Simulation summary

Na₂ThAg₂Se₄ (C2/m, monoclinic); SevenNet-0 (machine-learned potential); volume of the conventional unit cell: 464.3 Å³; number of formula units Z: 2
Sn2Ge3SeTe4 (R3m); PBEsol; unit-cell volume (hexagonal axes): 815.3 Å³; number of formula units Z: 3
LiNO2 (Imm2); MACE-MPA-0 (machine-learned potential); cell volume V: 85.68 Å³; number of formula units Z: 2; volume per atom: 10.71 Å³
FeCo₃Ni₃Ge (P4mm, tetragonal); PET-OMat-S (machine-learned potential); unit cell volume (8 atoms): 89.22 Å³
Gd2SnS2I4 (P-3m1); r²SCAN+rVV10; volume of the conventional unit cell (9 atoms): 315.1 Å³
KNaAl₂Ge₂ (P4mm, tetragonal); r2SCAN; cell volume V (6 atoms): 142.7 Å³
Pu2Ni2In (P4/mbm); MACE-MPA-0 (machine-learned potential) (remark: not the ground state); unit-cell volume (Z = 2): 202.5 Å³
Ca₂GeTe₂F₂ (P4̄m2, tetragonal); PBEsol+SOC; unit-cell volume (7 atoms): 159.9 Å³